Simulation summary

We ran DFT (r2SCAN) on α-SnS (space group Pnma) and found that its energy of cohesion is 3.57 eV per atom. When SnS (Pnma) is measured, the cohesive energy is 682 kJ/mol, or 3.53 eV per atom (heats of formation).
When scheelite-type MoSrO4 (space group I4_1/a) is calculated with r2SCAN+rVV10, the energy of cohesion is 6.03 eV per atom.
When CoS2 (space group Pa-3) (on the r2SCAN structure) is calculated with RPA, the energy of cohesion is 3.63 eV per atom.